Calculated properties

crystal  symmetry  method  result
monoclinic chromium fluoride CrF₅  P2₁, no. 4  r2SCAN+U+rVV10  hole effective mass along a 4.9 m₀
rhombohedral NaSn₄(PO₄)₃  R3c, no. 161  DFT (r2SCAN)  ab-plane hole mass 5.8 m₀; m_h* (∥ c) 7.9 m₀
C6H8ClN3O5  P-1  r2SCAN+rVV10  hole effective mass along a 4.7 m₀
monoclinic PTeSe₃  P2₁/c, no. 14  r2SCAN+rVV10  valence-band hole effective mass at an angle of 3° to the reciprocal axis c* 0.56 m₀; b-axis hole mass m_h,b 4.8 m₀; hole band mass in a direction inclined at 3° to [100] 7.0 m₀
RbHgUCl6  P-31c  r2SCAN+rVV10  ab-plane hole mass 7.8 m₀; m_h* (∥ c) 1.8 m₀
orthorhombic strontium rhodium oxide SrRh₂O₄  Pmmn, no. 59  DFT (r2SCAN)  b-axis hole mass m_h,b 4.3 m₀; hole effective mass along a 5.1 m₀; m_h* (∥ c) 11 m₀
CsSc2F7  Cmmm  DFT (r2SCAN)  b-axis hole mass m_h,b 2.5 m₀; hole effective mass along a 3.6 m₀; m_h* (∥ c) 6.7 m₀
trigonal CsScGeBr₆  P312, no. 149  r2SCAN+rVV10  ab-plane hole mass 8.9 m₀; m_h* (∥ c) 42 m₀
HgAl4O7  C2/c  DFT (r2SCAN)  m_h* (∥ c) 0.77 m₀
EuGdV2O8  I-4m2  DFT (r2SCAN)  ab-plane hole mass 12 m₀; m_h* (∥ c) 20 m₀
monoclinic copper scandium tin selenide CuScSnSe₃  P2₁/m, no. 11  DFT (r2SCAN)  m_h* (∥ c) 0.61 m₀; hole effective mass along a* 1.3 m₀; b-axis hole mass m_h,b 2.2 m₀
triclinic C₂₁H₁₈Si  P-1, no. 2  r2SCAN+rVV10  m_h* (19° from b) 3.7 m₀; m*_h (18° off [01−1]) 6.9 m₀; effective mass of holes at 5° to the bc-plane normal 30 m₀
triclinic TlPCl₃  P-1, no. 2  r2SCAN+rVV10  hole effective mass along a 0.10 m₀; b-axis hole mass m_h,b 2.4 m₀
triclinic C₁₃H₁₄BrN₃O₂  P-1, no. 2  r2SCAN+rVV10  m*_h (7° off [1−10]) 3.5 m₀; m*_h (19° off [110]) 14 m₀; m*_h (15° off [111]) 20 m₀
hexagonal SiO₂  P6₅22, no. 179  DFT (r2SCAN)  ab-plane hole mass 13 m₀; m_h* (∥ c) 9.4 m₀
triclinic C₆H₂₀CuMnO₁₆  P-1, no. 2  r2SCAN+U+rVV10  hole band mass in a direction inclined at 4° to [100] 15 m₀
N-phase NaNbO₃  -  DFT (r2SCAN)  ab-plane hole mass 3.6 m₀; m_h* (∥ c) 3.6 m₀
monoclinic silver ruthenium fluoride AgRuF₇  P2₁/c, no. 14  r2SCAN+rVV10  b-axis hole mass m_h,b 0.91 m₀; m_h* (∥ c) 12 m₀; hole effective mass along a* 38 m₀
monoclinic rubidium copper iridium bromide RbCuIrBr₆  C2, no. 5  r2SCAN+rVV10  hole band mass in a direction inclined at 4° to [100] 2.9 m₀; valence-band hole effective mass at an angle of 4° to the reciprocal axis c* 25 m₀; b-axis hole mass m_h,b 34 m₀
monoclinic CaNb(PO₄)₂  C2/m, no. 12  DFT (r2SCAN)  b-axis hole mass m_h,b 6.0 m₀; hole effective mass along a 30 m₀
TbAl3(BO3)4  R32  DFT (r2SCAN)  ab-plane hole mass 27 m₀
Ba2V(BO3)2  C2/m  r2SCAN+U  hole band mass in a direction inclined at 4° to [100] 4.0 m₀; b-axis hole mass m_h,b 11 m₀; valence-band hole effective mass at an angle of 4° to the reciprocal axis c* 25 m₀
GeB4O7  Pmn21  DFT (r2SCAN)  m_h* (∥ c) 1.9 m₀; b-axis hole mass m_h,b 2.1 m₀; hole effective mass along a 2.4 m₀
hexagonal yttrium silver oxide YAgO₂  P6₃/mmc, no. 194  DFT (r2SCAN)  ab-plane hole mass 2.2 m₀; m_h* (∥ c) 6.1 m₀
tetragonal francium rubidium thallium chloride FrRbTl₂Cl₈  I-4, no. 82  r2SCAN+rVV10  ab-plane hole mass 13 m₀; m_h* (∥ c) 30 m₀
trigonal actinium aluminum osmium oxide AcAlOsO₆  P312, no. 149  DFT (r2SCAN)  ab-plane hole mass 20 m₀; m_h* (∥ c) 9.8 m₀
NaLi2TlI4  I-42m  r2SCAN+rVV10  ab-plane hole mass 1.5 m₀; m_h* (∥ c) 5.3 m₀
orthorhombic calcium magnesium oxide Ca₃MgO₄  Pmmm, no. 47  DFT (r2SCAN)  m_h* (∥ c) 1.3 m₀; hole effective mass along a 1.3 m₀; b-axis hole mass m_h,b 2.2 m₀
tetragonal Ca₂TiGeO₆  P4/mmm, no. 123  DFT (r2SCAN)  ab-plane hole mass 2.0 m₀; m_h* (∥ c) 1.4 m₀
rhombohedral mercury manganese bromide HgMnBr₄  R-3m, no. 166  r2SCAN+U+rVV10  ab-plane hole mass 1.7 m₀; m_h* (∥ c) 11 m₀
monoclinic sodium calcium zinc selenide Na₂CaZn₂Se₄  C2/m, no. 12  r2SCAN+rVV10  b-axis hole mass m_h,b 0.35 m₀; effective mass of holes at 6° to the c-axis 0.83 m₀; effective mass of holes at 6° to the bc-plane normal 6.8 m₀
rhombohedral potassium thulium uranium sulfide K₃Tm₃US₈  R-3m, no. 166  r2SCAN+rVV10  ab-plane hole mass 16 m₀